formula	symmetry	case	theory	remark	result
NaCaTaO4	Cmcm	-	r²SCAN	-	principal EFG component Vzz at the Na site -2.12 ×10²¹ V/m²; (Vxx − Vyy)/Vzz at the Na site 0.45; Na NQCC (absolute value) 5.33 MHz; highest zero-field quadrupole resonance frequency of the Na nuclei 2.76 MHz; principal EFG component Vzz at the Ca site -2.04 ×10²¹ V/m²; (Vxx − Vyy)/Vzz at the Ca site 0.89
tetragonal HgGa2SiP4	I-42m, no. 121	temperature: 300, grain: 50	HSE	-	HSE06 BTE lattice thermal conductivity κL in the best-conducting direction at 300 K 15.57 W/mK; direction-averaged LTC in the isotopically pure limit at 300 K (phonon BTE at the HSE06 level) 15.03 W/mK; four-phonon scattering fraction for heat-carrying phonons at 300 K (BTE, HSE06) 16.7 %; HSE06 BTE mean free path Λ50 at 50% thermal conductivity accumulation at 300 K 403.2 nm; κph(300 K) along a from HSE06 Boltzmann transport calculations 15.57 W/mK; κ_lat along the b axis at 300 K from the phonon Boltzmann equation in HSE06 15.57 W/mK
SrSiO3	Pm-3m	-	HSE	-	calculated direct band gap 5.41 eV
Ba2V3O9	P21	-	r²SCAN+U	without LO-TO splitting	highest optical phonon frequency at Γ 935 cm-1
α-niobium(IV) oxide	-	oxygen vacancy defect, site 16f at 0.12 0.01 0.26	HSE	further charges may be stable; The perfect crystal gains by a distortion that a defect or a carrier set off in another calculation, so it is probably unstable at 0 K, and these numbers are for the undistorted form	zero-phonon line (ZPL) for hole capture at q = 0 0.81 eV; relaxation energy E_rel (hole capture, initial charge 0) 0.41 eV; average vibrational quantum for hole capture by a center of charge 0 55 meV; classical barrier height Eb for nonradiative h⁺ capture at q = 0 0.10 eV; PL peak position for radiative hole capture by the 0 charge state 0.40 eV; emission linewidth at 300 K for hole capture by the 0 charge state 0.40 eV
hexagonal Bi(BF4)3	P63/m, no. 176	lead-for-bismuth substitution	r²SCAN with HSE06 band edges	-	emission bandwidth at 300 K for electron capture by a center of charge 0 0.88 eV
Pb7Si4C3	R3m	-	r²SCAN	-	ΔHf 0.7 eV atom⁻¹
tetragonal MnRh5Al4	P4/mmm, no. 123	-	r²SCAN	-	partial DOS of Mn 3d states at EF per eV and Mn atom 0.14; partial DOS of Rh 4d states at EF per eV and Rh atom 0.18; partial DOS of Al 3p states at EF per eV and Al atom 0.088
α-tin(II) sulfide	Pnma, no. 62	119Sn Mössbauer spectrum	r²SCAN+rVV10	-	isomer shift at Sn nuclei (CaSnO3 or SnO2 standard) 3.29 mm/s; Sn quadrupole splitting 1.11 mm/s; principal EFG component Vzz at the Sn site -13.1 ×10²¹ V/m²; (Vxx − Vyy)/Vzz at the Sn site 0.36
trigonal Ca3Ni2Rh2As4	P-3m1, no. 164	-	r²SCAN	-	average atomic basin volume of calcium from Bader analysis 13.6 Å3; average atomic basin volume of nickel from Bader analysis 17.7 Å3; average atomic basin volume of rhodium from Bader analysis 19.8 Å3; average atomic basin volume of arsenic from Bader analysis 24.2 Å3
ScPS4	P-1	-1.5% biaxial strain in the (001) plane	rMS-RPBEl	-	mh* (harmonic average over directions) 1.249 m₀
monoclinic Ti4Fe2In5	P2/m, no. 10	-	r²SCAN	-	second-order elastic constant C11 175 GPa; second-order elastic constant C12 50.5 GPa; second-order elastic constant C13 55.0 GPa; second-order elastic constant C22 169 GPa; second-order elastic constant C23 50.5 GPa; second-order elastic constant C33 180 GPa